Computed values

crystal	symmetry	system	functional	remark	result
Ruddlesden-Popper Sr2HfO4	I4/mmm	interstitial Hf	r2SCAN with HSE06 band edges	further charges may be stable; The perfect crystal gains by a distortion that a defect or a carrier set off in another calculation, so it is probably unstable at 0 K, and these numbers are for the undistorted form	(4+/2+) defect level above the top of the valence band 3.91 eV; (4+/2+) defect level below the bottom of the conduction band 1.36 eV
La2Zn2O5 (lanthanum zinc oxide)	Pnma, orthorhombic	F atom occupying an O lattice site (F_{O}), 8d site (0.21, 0.52, 0.29)	HSE06	-	(1+/1−) defect level above the top of the valence band 3.05 eV; (1+/1−) defect level below the bottom of the conduction band 0.35 eV
wurtzite ZnO	P63mc	In on Zn's site next to Sn on Zn's site	HSE06	-	(3+/2+) defect level above the top of the valence band 1.93 eV; (3+/2+) defect level below the bottom of the conduction band 0.60 eV; (2+/1+) defect level above the top of the valence band 1.97 eV; (2+/1+) defect level below the bottom of the conduction band 0.56 eV
MgZn2(AsO4)2	P2_1/c, monoclinic	vacant As site (Va_{As})	r2SCAN with HSE06 band edges	-	(0/1−) defect level above the top of the valence band 2.60 eV; (0/1−) defect level below the bottom of the conduction band 2.29 eV; (1−/2−) defect level above the top of the valence band 2.79 eV; (1−/2−) defect level below the bottom of the conduction band 2.10 eV; (2−/3−) defect level above the top of the valence band 3.88 eV; (2−/3−) defect level below the bottom of the conduction band 1.01 eV
CuMg2GaS4 (copper magnesium gallium sulfide)	I-42m, tetragonal	vacant Cu site (Va_{Cu})	r2SCAN with HSE06 band edges	further charges may be stable	(0/1−) defect level above the top of the valence band 0.55 eV; (0/1−) defect level below the bottom of the conduction band 2.41 eV
Ca3AsCl3	Pm-3m, cubic	vacant As site (Va_{As})	r2SCAN+rVV10 with HSE06 band edges	further charges may be stable	(2+/1+) defect level above the top of the valence band 0.49 eV; (2+/1+) defect level below the bottom of the conduction band 2.24 eV
Ca3AlP3 (calcium aluminum phosphide)	Pnma, orthorhombic	Al on the P site (Al_{P}), 4c (0.04, 0.25, 0.35)	DD-RSH-CAM	-	(1−/2−) defect level above the top of the valence band 1.73 eV; (1−/2−) defect level below the bottom of the conduction band 0.01 eV
Cs3Tb2DyS6 (cesium terbium dysprosium sulfide)	C2/m, monoclinic	vacant Tb site (Va_{Tb})	r2SCAN+rVV10 with HSE06 band edges	further charges may be stable; 4f levels left out	(3+/1+) defect level above the top of the valence band 0.50 eV; (3+/1+) defect level below the bottom of the conduction band 2.50 eV; (1+/2−) defect level above the top of the valence band 1.19 eV; (1+/2−) defect level below the bottom of the conduction band 1.80 eV; (2−/3−) defect level above the top of the valence band 1.51 eV; (2−/3−) defect level below the bottom of the conduction band 1.48 eV